First-principles data

compound; space group; theory; result
tetragonal Al3 Fe1; P42/mnm; r2SCAN shifted to the HSE06 gap; "n⊥c (λ = 589 nm) 4.80; refractive index at 589 nm for light polarized along c 4.20"
tetragonal Cd3 Cu1 F12 Rb4; I4/mmm; r2SCAN shifted to the HSE06 gap; "n⊥c (λ = 589 nm) 1.48; refractive index at 589 nm for light polarized along c 1.49"
triclinic F1 Mg1 Mn5 O9; P1; r2SCAN+U shifted to the HSE06 gap; "refractive index at 589 nm nearly normal to the ac plane 1.94; refractive index n for 589 nm light polarised at 34° to the c axis 2.28; index of refraction at 17° to the a-axis for a wavelength of 589 nm 2.40"
ScGaMoO6; P42nm; r2SCAN shifted to the HSE06 gap; "n⊥c (λ = 589 nm) 2.45; refractive index at 589 nm for light polarized along c 2.53"
beta-Nb3Br8; -; r2SCAN+rVV10 shifted to the HSE06 gap; "n⊥c (λ = 589 nm) 2.39; refractive index at 589 nm for light polarized along c 2.06"
tetragonal Ca2 Fe1 O6 Sb1; I4/m; r2SCAN+U shifted to the HSE06 gap; "n⊥c (λ = 589 nm) 2.05; refractive index at 589 nm for light polarized along c 2.08"
tetragonal Br5 Cl1 K2 Re1; I4mm; r2SCAN+rVV10 shifted to the HSE06 gap; "n⊥c (λ = 589 nm) 2.08; refractive index at 589 nm for light polarized along c 2.03"
RbCoTiS3; P21/m; r2SCAN shifted to the HSE06 gap; "refractive index n for 589 nm light polarised at 55° to the c axis 3.26; refractive index along the b axis at 589 nm 2.77; index of refraction at 30° to the a-axis for a wavelength of 589 nm 2.61"